Calculated properties

BaMn(PO4)2 in P-3 was studied in r2SCAN+U, where its maximum phonon frequency equals 1145 cm^-1, its ⟨ωph⟩ equals 482 cm^-1, its TD derived from the average phonon frequency equals 924 K, its width of the widest forbidden frequency range between phonon bands equals 283 cm^-1, its energy of zero-point lattice vibrations equals 89.6 meV atom⁻¹ and its constant-volume specific heat (Cv, 298 K) equals 0.515 J g⁻¹ K⁻¹.

Within r2SCAN meta-GGA, monazite PrPO₄ is found to have a root mean square displacement (RMSD) of O along the crystallographic a axis at 298 K of 0.084 Å, an rms displacement of O along the b axis at 298 K of 0.091 Å and a u_rms of O along c at 298 K of 0.086 Å.

Within r2SCAN+rVV10 with HSE06 band edges, O on S's site in GaS in R-3m (in the growth that favours it most) is found to have a defect formation energy ΔHD,q (q = 0, EF = EV) of 0.71 eV, a defect formation energy ΔHD,q (q = -1, EF = EV) of 3.30 eV and a defect formation energy ΔHD,q (q = -2, EF = EV) of 5.69 eV.

Within r2SCAN meta-GGA, TbMo6Se8 in R-3 is found to have an Im ε_inter at ħω = 3 eV of 13 and an Im ε_inter at ħω = 5 eV of 13.

a HfB₂/Ga₂AsSb(001) stack was studied in r2SCAN meta-GGA, where its interfacial energy σ equals 1.97 J m-2.

monoclinic FePO₄·2H₂O was studied in r2SCAN+U, where its root mean square displacement (RMSD) of Fe along the crystallographic a axis at 298 K equals 0.075 Å, its rms displacement of Fe along the b axis at 298 K equals 0.075 Å, its u_rms of Fe along c at 298 K equals 0.083 Å, its root mean square displacement (RMSD) of H along the crystallographic a axis at 298 K equals 0.148 Å, its rms displacement of H along the b axis at 298 K equals 0.175 Å and its u_rms of H along c at 298 K equals 0.176 Å.

Ti₂S in Pnnm was studied in r2SCAN meta-GGA, where its reflectance at 450 nm equals 52 %, its reflectance at 550 nm equals 53 %, its reflectance at 633 nm equals 56 % and its reflectance at 650 nm equals 56 %.

PbSe₃ in P-42₁m was studied in r2SCAN+rVV10, where its net magnetic moment μ equals 0.0 μB per atom.

Cu2Ga2SeS3 in C2 (temperature: 900, bands: hse06, carriers: holes, doping: 19) was studied in perturbation theory (r2SCAN), where its ε∞ used in AMSET equals 7.9.

CdNiGe2O6 in C2/c was studied in r2SCAN+U shifted to the HSE06 gap, where its direct optical absorption onset E_onset at 1 μm⁻¹ equals 4.12 eV, its calculated absorption onset energy minus bandgap equals 0.78 eV, its direct optical absorption onset E_onset at 10 μm⁻¹ equals 4.98 eV, its direct-transition absorption coefficient α(589 nm) equals 0.00 per μm and its maximum theoretical PV efficiency for a 0.5-micrometer-thick absorber (direct absorption only) equals 0.2 %.

Within r2SCAN+rVV10, Na₂Al₂Te₃S in C2 is found to have an electron effective mass of 0.30 m_e.

Within r2SCAN meta-GGA, B2 CaCd in Pm-3m is found to have an average volume of calcium atoms by Bader partitioning of 15.9 Å³ and an average volume of cadmium atoms by Bader partitioning of 39.7 Å³.

Within r2SCAN meta-GGA, the point defect V_{N}× in YTa₃N₆ in P2₁/m (site 2e at 0.47 0.25 0.1, N-rich) is found to have a defect formation energy without geometry optimisation of 1.96 eV.

Ta₄CoSi in I422 was studied in HSE06 hybrid DFT, where its mean density of states in a window of roughly ±0.4 eV centred on EF equals 0.638 states/eV per atom.

Within GGA-PBEsol, MgNb2Ti in P4/mmm is found to have a softest optical mode frequency at q = 0 (negative if unstable) of 86.92 cm^-1.

cubic perovskite BaZrO₃(100) surface was studied in r2SCAN+rVV10, where its surface energy σ equals 1.4 J m-2.